Ba4Mg3 (I4/mmm) was studied in DFT (r2SCAN), where its cell volume (Z = 2) equals 646.9 Å³.

Zr2Ti2CN (Cmmm) was studied in OFR2, where its cell volume (12 atoms) equals 173.2 Å³.

Within DFT (r2SCAN), Sr3MgPd3 (Cmcm) is found to have a cell volume (28 atoms) of 734.1 Å³.

Within DFT (r2SCAN), AlAuB4 (P6/mmm) is found to have a cell volume (Z = 1) of 57.24 Å³.

Within r2SCAN+D4, BiCl3 (R32) is found to have a cell volume (hexagonal axes) of 1393 Å³ and a number of formula units Z of 12.

rock-salt PbSe (Fm-3m) was studied in DFT-PBEsol, where its cell volume equals 227.4 Å³ and its number of formula units Z equals 4.

Within SCAN, rock-salt CsF is found to have a cell volume of 217.1 Å³ and a number of atoms in the cell of 8.

Ca5Zn3 (I4/mcm) was studied in DFT (r2SCAN), where its cell volume (32 atoms) equals 940.2 Å³.